First-principles data

rhombohedral AuRhTe2 (R-3m) was studied in r2SCAN+rVV10, where its volume equals 27 Å³ per atom.
Within r2SCAN+rVV10 with HSE06 band edges, CaCN2 (11-20) deposited on Rb2O (110), lattice match 3 is found to have a valence offset (film less substrate) of -0.709 eV and a conduction offset (film less substrate) of 1.40 eV.